First-principles data

cerium gadolinium sulfide (CeGdS3) in Pnma by r2SCAN shifted to the HSE06 gap -> theoretical onset above band gap 0.13 eV, onset of direct absorption at 10 per μm 3.58 eV, direct absorption at 589 nm 6.8 per μm, efficiency of an ideal solar cell 0.5 μm thick by direct absorption 27.0 %
SiGeO4 in I41/a by rVV10 -> lowest optical phonon at the zone centre (negative if imaginary) 85.67 cm⁻¹
K2NaBP2 in C2/m by r2SCAN+rVV10 -> formation energy -0.53 eV/atom
Fe-Ir compound Fe3Ir13 in Im-3m, double counting: fixed, bands: r2scan, kelvin: 600 by r2SCAN+DMFT at 600 K with a fixed double counting, paramagnetic -> paramagnet's gap by DMFT 0.0 eV, mass enhancement by DMFT 1.41, electronic heat capacity coefficient γ by DMFT, per formula unit 56.6 mJ/(mol K²), paramagnet's largest lasting local moment along one axis by DMFT 0.91 μB, largest instantaneous local moment along one axis by DMFT 2.05 μB
stibioclaudetite (SbAsO3) in P21/c, Sn_Sb center, defect formation energy minimized over growth conditions by r2SCAN+rVV10 with HSE06 band edges -> formation energy with Fermi level at valence band top (charge 0) 1.97 eV, formation energy with Fermi level at valence band top (charge -1) 3.62 eV
CaF2 (111)/KCuO2 (010) by r2SCAN+rVV10 -> work of separation 0.16 J/m², shortest distance across 2.68 Å, interface dipole 0.33 eV
TlHCO2 (thallous formate) in Pnna, H_i center, chemical potential limit: equilibrium with host decomposition phases by r2SCAN with HSE06 band edges -> formation energy with Fermi level at valence band top (charge +1) -1.29 eV, formation energy with Fermi level at valence band top (charge -1) 3.76 eV
rubidium protactinium plutonium selenide (Rb2PaPu2Se6) in C2/m by HSE -> theoretical band gap 2.22 eV
titanium zinc nitride (Ti3Zn3N) in Fd-3m, (111) slab, terminated by 3 Zn, with 3 Ti beneath and, on the other side, terminated by 3 Ti, with ZnN3 beneath by r²SCAN -> mean surface energy 1.93 J/m², mean tensile surface stress averaged over directions 2.7 N/m
CH3Cl in P21/c, at 4 GPa by DD-r2SCANH -> theoretical smallest direct gap 8.811 eV
TeSO4 in Cc, (010) slab by r2SCAN+rVV10 -> surface energy 0.60 J/m2
potassium sodium telluride (KNaTe) in Pnma, holes by HSE06 + spin-orbit coupling -> Seebeck coefficient at 300 K (doping 1e+18 per cm³) 533 μV/K, Seebeck coefficient at 300 K (doping 1e+19 per cm³) 340 μV/K, Seebeck coefficient at 300 K (doping 1e+20 per cm³) 175 μV/K, Seebeck coefficient at 300 K (doping 1e+21 per cm³) 55 μV/K